DFT results

ZnCo4Ta [F-43m] | r²SCAN | unscreened intraband plasma energy 3.37 eV | position of the lowest plasmon resonance 16.34 eV | plasmonic quality factor −ε1/ε2 at 633 nm 0.14 | solar absorptivity of the opaque material 38 % | visible transmittance T_vis at a film thickness of 10 nm 20 % | average interband contribution to Im(ε) in the 800–2500 nm range 54
Ga2Pt3NiSc2 [P3m1] | r²SCAN | unscreened intraband plasma energy 4.56 eV | minimum unscreened plasma energy over polarizations 3.45 eV | position of the lowest plasmon resonance 13.62 eV | plasmonic quality factor −ε1/ε2 at 633 nm 0.13 | solar absorptivity of the opaque material 42 % | visible transmittance T_vis at a film thickness of 10 nm 32 %
YSn2 [Cmmm] | r²SCAN | unscreened intraband plasma energy 4.55 eV | minimum unscreened plasma energy over polarizations 3.94 eV | position of the lowest plasmon resonance 13.94 eV | plasmonic quality factor −ε1/ε2 at 633 nm 0.19 | solar absorptivity of the opaque material 38 % | visible transmittance T_vis at a film thickness of 10 nm 24 %
In4ZrMg3 [I4/mmm] | r²SCAN | unscreened intraband plasma energy 4.66 eV | minimum unscreened plasma energy over polarizations 4.56 eV | position of the lowest plasmon resonance 12.40 eV | plasmonic quality factor −ε1/ε2 at 633 nm 0.03 | solar absorptivity of the opaque material 34 % | visible transmittance T_vis at a film thickness of 10 nm 12 %
LuCuSb2 [P4/nmm] | r²SCAN | unscreened intraband plasma energy 5.17 eV | minimum unscreened plasma energy over polarizations 2.64 eV | position of the lowest plasmon resonance 15.61 eV | solar absorptivity of the opaque material 45 % | visible transmittance T_vis at a film thickness of 10 nm 26 % | width of the hyperbolic region 0.00 eV
NiY4SeS2 [P2/m] | r²SCAN | unscreened intraband plasma energy 2.80 eV | minimum unscreened plasma energy over polarizations 2.59 eV | position of the lowest plasmon resonance 16.56 eV | solar absorptivity of the opaque material 55 % | visible transmittance T_vis at a film thickness of 10 nm 51 % | width of the hyperbolic region 0.00 eV
Zn3Rh3Mn [R-3m] | r²SCAN | unscreened intraband plasma energy 4.37 eV | minimum unscreened plasma energy over polarizations 4.01 eV | position of the lowest plasmon resonance 12.95 eV | plasmonic quality factor −ε1/ε2 at 633 nm 0.01 | solar absorptivity of the opaque material 42 % | visible transmittance T_vis at a film thickness of 10 nm 22 %
YSc2ZrS4 [P2/m] | r²SCAN | unscreened intraband plasma energy 5.80 eV | minimum unscreened plasma energy over polarizations 5.36 eV | position of the lowest plasmon resonance 3.16 eV | transparency window width above the plasmon energy 0.00 eV | plasmonic quality factor −ε1/ε2 at 633 nm 2.9 | solar absorptivity of the opaque material 22 %
AuSr [Pnma] | r²SCAN | unscreened intraband plasma energy 3.55 eV | minimum unscreened plasma energy over polarizations 3.05 eV | position of the lowest plasmon resonance 7.52 eV | plasmonic quality factor −ε1/ε2 at 633 nm 0.93 | solar absorptivity of the opaque material 41 % | visible transmittance T_vis at a film thickness of 10 nm 56 %
Sn4Pd2Ir [R-3m] | r²SCAN | unscreened intraband plasma energy 6.04 eV | minimum unscreened plasma energy over polarizations 4.30 eV | position of the lowest plasmon resonance 14.52 eV | solar absorptivity of the opaque material 38 % | visible transmittance T_vis at a film thickness of 10 nm 21 % | width of the hyperbolic region 0.00 eV
AgSr [Pnma] | r²SCAN | unscreened intraband plasma energy 3.13 eV | minimum unscreened plasma energy over polarizations 2.64 eV | position of the lowest plasmon resonance 4.30 eV | transparency window width above the plasmon energy 0.00 eV | plasmonic quality factor −ε1/ε2 at 633 nm 0.96 | solar absorptivity of the opaque material 33 %
Rh2PaCa2 [C2/c] | r²SCAN | unscreened intraband plasma energy 2.31 eV | minimum unscreened plasma energy over polarizations 1.76 eV | position of the lowest plasmon resonance 12.76 eV | solar absorptivity of the opaque material 49 % | visible transmittance T_vis at a film thickness of 10 nm 33 % | width of the hyperbolic region 0.00 eV
Sn4CuRhCa2 [Amm2] | r²SCAN | unscreened intraband plasma energy 4.37 eV | minimum unscreened plasma energy over polarizations 4.26 eV | position of the lowest plasmon resonance 13.12 eV | solar absorptivity of the opaque material 44 % | visible transmittance T_vis at a film thickness of 10 nm 27 % | width of the hyperbolic region 0.00 eV
LaPd5Sn2 [Immm] | r²SCAN | unscreened intraband plasma energy 3.71 eV | minimum unscreened plasma energy over polarizations 3.26 eV | plasmonic quality factor −ε1/ε2 at 633 nm 0.28 | solar absorptivity of the opaque material 39 % | visible transmittance T_vis at a film thickness of 10 nm 29 % | width of the hyperbolic region 0.00 eV
ZnFe2W [Fm-3m] | r²SCAN | unscreened intraband plasma energy 3.39 eV | position of the lowest plasmon resonance 16.68 eV | solar absorptivity of the opaque material 42 % | visible transmittance T_vis at a film thickness of 10 nm 20 % | average interband contribution to Im(ε) in the 800–2500 nm range 38
Ga6Ni10B [P-31m] | r²SCAN | unscreened intraband plasma energy 3.95 eV | minimum unscreened plasma energy over polarizations 3.75 eV | position of the lowest plasmon resonance 17.08 eV | plasmonic quality factor −ε1/ε2 at 633 nm 0.09 | solar absorptivity of the opaque material 45 % | visible transmittance T_vis at a film thickness of 10 nm 32 %